Compound	Space group	Case	Functional	Result
FeLa2Ge3	Fmmm	-	r²SCAN	average Bader volume per La atom 23.0 Å3; average Bader volume per Fe atom 18.3 Å3; average Bader volume per Ge atom 24.4 Å3
CuAg2O4	P21/c	-	HSE06	computed minimum direct energy gap 1.81 eV; ρ_calc 6.74 g/cm^3; signed distance to the hull of all other phases (positive above) 221 meV per atom
rock-salt MgO(100) on top of rhombohedral Ba2PCl(10-14)	-	-	r²SCAN+rVV10	ideal work of separation (W_sep) 0.45 J/m2; shortest interfacial contact distance 2.82 Å; interface dipole barrier 0.02 eV
Bi2Rh3As2	P21/c	-	r²SCAN	intraband plasma frequency 2.91 eV; vF,rms 3.18 ×10⁵ m/s; ρ0λ product 20.9 ×10⁻¹⁶ Ω m²; lowest plasma frequency ωp 2.30 eV; largest principal plasma frequency 3.36 eV; product of resistivity and electron mean free path along the most favourable axis 16.2 ×10⁻¹⁶ Ω m²
cubic CdTe(110)/monoclinic Bi2In4S9(001) heterostructure	-	-	r²SCAN+rVV10 with HSE06 band edges	band offset VBM(CdTe) − VBM(Bi2In4S9) 1.05 eV
LaZrP2	R-3m	-	r²SCAN	Re(ε) at 633 nm 8.7; imaginary relative permittivity (2nk) at 633 nm 7.6
Ag2Au	C2/m	-2.25% biaxial strain in the (001) plane	CHGNet 0.3.0 (machine-learned potential)	strain energy per atom 4.560 meV per atom; mean biaxial stress (tension positive) -1.934 GPa
TiHf4Se5Te5	P3m1	-	r²SCAN+rVV10	ρ_calc 7.256 g/cm^3; average nearest-neighbor distance 2.730 Å; a 3.817 Å; c 32.55 Å; mean bond length between the Ti site and its 6 nearest neighbours 2.696 Å